Simulation summary

| Formula | Space group | Functional | Elastic constant (C11) [GPa] | Elastic constant (C12) [GPa] | Elastic constant (C13) [GPa] | Elastic constant (C33) [GPa] | Elastic constant (C44) [GPa] | Elastic constant (C66) [GPa] |
|---|---|---|---|---|---|---|---|---|
| La2YAlC | P4/mmm | r2SCAN meta-GGA | 121 | 26.4 | 35.9 | 137 | 47.6 | 33.8 |